Calculated properties

Q: What does r2SCAN give for Ga₁₂Zn₆Ba [R-3m, rhombohedral]?
A: The ρλ figure of merit along the worst transport axis is 16.1 ×10⁻¹⁶ Ω m².

Task: estimate the r2SCAN result for ScGaAl6 [Cmmm].
Answer: ρλ figure of merit along the worst transport axis 12.1 ×10⁻¹⁶ Ω m²